DFT results

Task: estimate the r²SCAN result for Sr$_{4}$CaAl$_{9}$ in R-3m.
Answer: interband part of Im ε(ω) at a photon energy of 3 eV 14 and interband part of Im ε(ω) at a photon energy of 5 eV 4.8